DFT results

crystal & space group & case & theory & remark & result \\
\hline
Mg3Rh3Sb & R-3m & - & r2SCAN & - & mean Bader charge (Mg) 1.57 e; mean Bader charge (Rh) -1.55 e; mean Bader charge (Sb) -0.06 e \\
SrNi10P6 & Pnma, #62 & - & r2SCAN & - & field gradient Vzz (Sr) 3.19 ×10²¹ V/m²; field gradient's asymmetry (Sr) 0.90; quadrupole coupling size (Sr) 23.5 MHz; highest NQR line (Sr) 3.65 MHz \\
RbFe3P3O8F6 & C2/c & - & r²SCAN+U & - & electrons per atom (filled shells, O 2p) 5.1; band centre from the valence band top (filled shells, O 2p) -4.97 eV; electrons per atom (filled shells, F 2p) 5.6; band centre from the valence band top (filled shells, F 2p) -6.79 eV \\
Zr3Ta4 & I4/mmm, #139 & - & r2SCAN & - & elastic constant (C11) 206 GPa; elastic constant (C12) 88.7 GPa; elastic constant (C13) 102 GPa; elastic constant (C33) 180 GPa; elastic constant (C44) 53.1 GPa; elastic constant (C66) 53.0 GPa \\
Na3Sn2TaSe6 & C2/m, #12 & - & r²SCAN+rVV10 & - & mean electron effective mass 1.50 electron masses \\
P6/mmm YSi2(10-10) on F-43m SiC(110) & - & - & r²SCAN+rVV10 with HSE06 band edges & this method failed a lab check: a barrier's change between two metals on one substrate & electron barrier 0.552 eV; hole barrier 1.67 eV \\
Hf8CoAu2 & C2/m & - & r2SCAN & - & nearest neighbours (Hf–Au) 2.75 Å; nearest neighbours (Hf–Co) 2.75 Å \\
Y3Ir2Ag & P4/mmm, #123 & - & r2SCAN & - & colour CIELAB (L*) 75; colour CIELAB (a*) 6; colour CIELAB (b*) 16; colour CIELAB (C*) 17 \\
LaMg6Si2 & P4/mmm, #123 & - & r2SCAN & - & volume 22.0 Å³ per atom \\
K2NpW3O12 & R-3m, #166 & - & HSE06 & - & calculated band gap 2.36 eV \\
IrAu5 & C2/m & - & BLYP & doubtful: it includes the strain energy of another functional's geometry & formation energy 0.26 eV per atom \\
Y6Mg5Zn & Cmmm & - & r2SCAN & - & resistivity times mean free path along worst axis 18.9 ×10⁻¹⁶ Ω m² \\
Pb3Zr2TiO9 & Cm & - & r2SCAN & - & elastic constant (C44) 69.3 GPa; elastic constant (C55) 67.9 GPa; elastic constant (C66) 24.5 GPa; elastic constant (C15) 1.4 GPa; elastic constant (C25) 9.1 GPa; elastic constant (C35) 20.0 GPa \\
Sc6AgIn5 & P2/m, #10 & - & r2SCAN & - & net magnetic moment 0.00 μB per atom \\
glassy 51SiO2·49CaO & - & - & r²SCAN+rVV10 & a learned potential made the glass & harmonic heat capacity (500 K) 0.903 J/(g K); harmonic heat capacity (600 K) 0.947 J/(g K) \\
Sn6STe5 & P-3m1 & -4.5% biaxial strain in the (10-10) plane & LDA & doubtful: differences from other cells or methods may come from unequal k-meshes, smearings or other settings & lowest optical phonon at the zone centre (negative if imaginary) 30.36 cm⁻¹ \\
Sc4PdAl12 & Im-3m, #229 & - & r2SCAN & metallic, and in good metals electrons carry most of the heat & bulk over shear modulus 1.45; longitudinal sound speed 7.35 km/s; transverse sound speed 4.40 km/s; mean sound speed 4.87 km/s; Debye temperature 561 K; minimum lattice thermal conductivity 1.3 W/(m K) \\
NbOI3 & C2, #5 & - & r²SCAN+rVV10 and r²SCAN & - & electron Frohlich coupling 1.87; electron polaron binding 88 meV; hole Frohlich coupling 1.12; hole polaron binding 47 meV; hole polaron mass 1.4 m_e \\
K5AuO2Se & P4/mmm, #123 & - & r²SCAN+rVV10 & - & bulk over shear modulus 2.17; longitudinal sound speed 3.72 km/s; transverse sound speed 1.99 km/s; mean sound speed 2.22 km/s; Debye temperature 218 K; minimum lattice thermal conductivity 0.47 W/(m K) \\
ScBi2SbSe6 & Cm, #8 & 2D slab, 1L & HISS & doubtful & surface electron affinity 4.72 eV \\
Y2MnIr3Si4 & P-4m2, #115 & - & r2SCAN & - & bulk modulus 162 GPa \\
BaYAgSe3 & Cmcm & K on Ba's site & HSE06 & - & transition level above valence band (0/-1) 0.03 eV; transition level below conduction band (0/-1) 2.04 eV \\
BaZnGa & P63/mmc, #194 & point defect Zn_Ga[0], 24-atom simulation cell, with respect to the elemental phases & r²SCAN+SOC & - & formation energy 0.56 eV \\
C26H24CuF2N4O8 & P-1 & - & r²SCAN+rVV10 & - & mean Bader charge (N) -1.33 e; mean Bader charge (H) 0.25 e; mean Bader charge (Cu) 1.20 e; mean Bader charge (C) 0.36 e; mean Bader charge (O) -1.25 e; mean Bader charge (F) -0.69 e \\